Calculated properties

cubic CoGe, -0.75% (111) biaxial strain by PBEsol+DMFT => Sommerfeld coefficient γ 1.602 mJ/(mol K²)
CoPt4Ge3 [I4/mmm] by PBEsol+DMFT => Sommerfeld coefficient γ 99.12 mJ/(mol K²)
MoPtSe2Te2 [P-3m1] by PBEsol+DMFT => Sommerfeld coefficient γ 3.102 mJ/(mol K²)
ε-InNi by PBEsol+DMFT => Sommerfeld coefficient γ 2.852 mJ/(mol K²)
NbO₂ (niobium oxide) [P1̄, No. 2], (100) surface, thickness t = 8.3 Å by PBEsol+DMFT => Sommerfeld coefficient γ 3.324 mJ/(mol K²)
Ti2MoAl5 [I4/mmm] by PBEsol+DMFT => Sommerfeld coefficient γ 20.336 mJ/(mol K²)
Co₂PtPd intermetallic [P4/nmm, No. 129] by PBEsol+DMFT => Sommerfeld coefficient γ 89.16 mJ/(mol K²)
YCo₄Ga intermetallic [F4̄3m, No. 216], ε = -3% along [001], all other strain components zero by PBEsol+DMFT => Sommerfeld coefficient γ 75.66 mJ/(mol K²)
cubic Laves phase Co₂Nb by PBEsol+DMFT => Sommerfeld coefficient γ 14.103 mJ/(mol K²); vs expt.: Sommerfeld coefficient 18.9 mJ/(mol K²) (MgCu2 type)
GeN₂V₃ [P6₃/mmc, No. 194] by PBEsol+DMFT => Sommerfeld coefficient γ 20.868 mJ/(mol K²)
Fe₂NiTe₃ (iron nickel telluride) [R3̄c, No. 167] by PBEsol+DMFT => Sommerfeld coefficient γ 18.846 mJ/(mol K²)
MoOBr2 [C2/m] by PBEsol+DMFT => Sommerfeld coefficient γ 5.328 mJ/(mol K²)
FeV₂S₆ (iron vanadium sulfide) [C2/m, No. 12] by PBEsol+DMFT => Sommerfeld coefficient γ 8.937 mJ/(mol K²)
Zr₂Ru₃Si (zirconium ruthenium silicide) [R3̄m, No. 166] by PBEsol+DMFT => Sommerfeld coefficient γ 14.508 mJ/(mol K²)
VNi₂Ga intermetallic [I4/mmm, No. 139] by PBEsol+DMFT => Sommerfeld coefficient γ 9.552 mJ/(mol K²)
CrCo₃ intermetallic [P6₃/mmc, No. 194], (0001) surface, thickness t = 3.9 Å by PBEsol+DMFT => Sommerfeld coefficient γ 36.856 mJ/(mol K²)